r²SCAN+rVV10 run on C14H12CdN8S2 (C2/c) finished: bulk over shear modulus = 3.28, longitudinal sound speed = 3.50 km/s, transverse sound speed = 1.63 km/s, mean sound speed = 1.84 km/s, Debye temperature = 245 K, minimum lattice thermal conductivity = 0.75 W/(m K)
r²SCAN run on monoclinic Pt2YB2 (C2/c, monoclinic) (remark: metallic, and in good metals electrons carry most of the heat) finished: bulk over shear modulus = 2.95, longitudinal sound speed = 4.82 km/s, transverse sound speed = 2.33 km/s, mean sound speed = 2.62 km/s, Debye temperature = 320 K, minimum lattice thermal conductivity = 0.89 W/(m K)
r²SCAN run on tetragonal Au6LaSi2 (P4/mmm, tetragonal) (remark: metallic, and in good metals electrons carry most of the heat) finished: bulk over shear modulus = 5.18, longitudinal sound speed = 3.36 km/s, transverse sound speed = 1.32 km/s, mean sound speed = 1.49 km/s, Debye temperature = 167 K, minimum lattice thermal conductivity = 0.47 W/(m K)
r²SCAN run on CaV2O6 (P-31m) finished: bulk over shear modulus = 2.62, longitudinal sound speed = 7.01 km/s, transverse sound speed = 3.53 km/s, mean sound speed = 3.95 km/s, Debye temperature = 518 K, minimum lattice thermal conductivity = 1.5 W/(m K)